Computed values

Compound	Space group	System	Method	Result
SiO2: α-quartz with 1 O and 1 P added, and 1 Si removed, in charge state +1, structure 561fae	-	-	PBEsol	energy relative to the starting structure -2.22 eV
PSBr	Pbcm	-	the Bethe-Salpeter equation (on r2SCAN's bands)	Bethe-Salpeter binding energy Eb of the first singlet exciton 0.592 eV; E(first bright exciton) − E(S1) 21 meV; total oscillator strength per unit volume of the lowest-energy bright exciton 1.19 per nm³; f_osc (first bright exciton, optimal polarization) 3.6 per nm³; energy of the lowest singlet exciton relative to the lowest triplet 357.6 meV
cubic ThO₂	-	-	the Bethe-Salpeter equation (on r2SCAN's bands)	Bethe-Salpeter binding energy Eb of the first singlet exciton 0.630 eV; E(first bright exciton) − E(S1) 183 meV; total oscillator strength per unit volume of the lowest-energy bright exciton 1.34 per nm³; energy of the lowest singlet exciton relative to the lowest triplet 234.9 meV
CaRu2P2	I4/mmm	-	DFT-LDA	density of states N(E) averaged over approximately EF ± 0.2 eV 0.282 states/eV per atom
CsCuBr3	C2221	-1% biaxial strain in the (010) plane	DFT (PBE)	calculated min. direct gap 0.387 eV
LiRhF₄	Cmmm	-	r2SCAN meta-GGA	density 4.62 g/cm3; decomposition energy ΔEd (compound minus competing phases) 19 meV/atom; E_coh per atom 4.02 eV/atom
Gd₂O₂Se	P3̄m1	-	r2SCAN meta-GGA	maximum local magnetic moment 6.86 Bohr magnetons; magnetization 0.00 T; magnetic energy difference ΔE = E_other − EFM (lowest-energy other order) -6 meV per magnetic atom
NbSiP	P4/nmm	-	PBEsol, fully quasi-harmonic	mean linear thermal expansion coefficient at 300 K (full QHA, PBEsol) 6.7 10⁻⁶/K